First-principles data

Formula & Functional & Remark & Result \\
\hline
Lu3Al/SiO2 & r²SCAN with HSE06 band edges & a learned potential made the glass; doubtful & Φ_Bp 5.718 eV \\
Fm-3m Pt(111) on P63mc PbI2(0001) [4H polytype] & r²SCAN+rVV10 with HSE06 band edges & this method failed a lab check: a barrier's change between two metals on one substrate & Φ_Bp 1.80 eV \\
amorphous Si0.9Ca0.1O1.9 on 4H-SiC & r²SCAN with hybrid band edges & a learned potential made the glass & valence band offset (semiconductor relative to the insulator) 2.68 eV \\
crystalline Hf3TiN4 on amorphous Al2O3 with 7 O/nm² between them & r²SCAN with HSE06 band edges & a learned potential made the glass; doubtful & Φ_Bp 3.602 eV \\